First-principles data

| Formula | Space group | Theory | net moment m per formula unit [μB] |
|---|---|---|---|
| monoclinic Hg<sub>3</sub>O<sub>2</sub>Cl<sub>2</sub> | P2<sub>1</sub>/c | DFT (r2SCAN) | 0.00 |
| monoclinic nickel manganese selenide (Ni<sub>2</sub>MnSe<sub>3</sub>) | P2<sub>1</sub>/m | r2SCAN+rVV10 | 0.00 |
| orthorhombic intermetallic Mn<sub>5</sub>FeCo<sub>6</sub> | Cmmm | DFT (r2SCAN) | 25.22 |
| Fe₂DyO₆ | No. 162 | DFT (r2SCAN) | 0.00 |
| trigonal Mn<sub>2</sub>SbAs | P-3m1 | DFT (r2SCAN) | 7.45 |
| Li2Cu2SiS4 | Pnma | r2SCAN+rVV10 | 0.00 |
| tetragonal rubidium silver carbide (RbAgC<sub>2</sub>) | P4/mmm | DFT (r2SCAN) | 0.00 |
| monoclinic silver cobalt fluoride (AgCoF<sub>3</sub>) | C2/m | r2SCAN+U | 0.00 |
| trigonal magnesium cadmium phosphide (Mg<sub>2</sub>CdP<sub>2</sub>) | P3m1 | DFT (PBE) | 0.00 |
| FeAl2Si2 | C2/m | DFT (r2SCAN) | 0.00 |
| cubic intermetallic LuNi<sub>4</sub>Sn | F-43m | DFT (r2SCAN) | 0.00 |
| orthorhombic palladium germanide (Pd<sub>2</sub>Ge) | Pnma | DFT (r2SCAN) | 0.00 |